V$_{3}$OsBe$_{8}$ (P3m1, No. 156); r2SCAN meta-GGA; magnetic moment: 0.00 μB/formula unit
Cu$_{5}$As$_{2}$ (R$\bar{3}$m, No. 166); DFT (PBEsol); magnetic moment: 0.00 μB per formula unit
RbVO3 (Pbcm); r²SCAN+rVV10; total magnetization per formula unit: 0.00 Bohr magnetons
Co$_{3}$Zn (R$\bar{3}$m, No. 166); r2SCAN meta-GGA (remark: another spin order may be lower); magnetic moment per formula unit: 5.30 μB
HfSnSe$_{4}$ (P$\bar{3}$m1, No. 164); HSE06+D3; magnetic moment: 0.00 μB/formula unit
PuIr$_{3}$B$_{2}$ (P6/mmm, No. 191); HSE06 hybrid DFT (remark: other calculations of this phase find no net moment); total spin moment: 5.40 μB per formula unit
Cu$_{2}$ZnSiTe$_{4}$ (Pc, No. 7); r2SCAN meta-GGA; total magnetization per formula unit: 0.00 Bohr magnetons
SrGeOsO$_{6}$ (C2, No. 5); r2SCAN meta-GGA; magnetic moment per formula unit: 0.00 μB
ferrous molybdate (I4$_{1}$md, No. 109); PBE+U; magnetic moment per formula unit: 0.00 μB
BaCoS2O8 (C2/m); DFT (PBEsol) (remark: other calculations of this phase find no net moment); magnetic moment per formula unit: 3.0 μB
CaIrO3-type magnesium metagermanate; PBE0; total magnetic moment: 0.00 μB per formula unit
FeV$_{2}$Se$_{4}$ (C2/m, No. 12); r²SCAN+rVV10; net moment: 0.00 μB/formula unit